When monoclinic GaTe (C2/m) is calculated with a photodiode's simulation (drift-diffusion, with HSE06's gap and carriers and r2SCAN+rVV10's spectrum), the product of 3 dB bandwidth and QE is 0.00 GHz and the quantum efficiency η at λ = 940 nm is 0.00 %.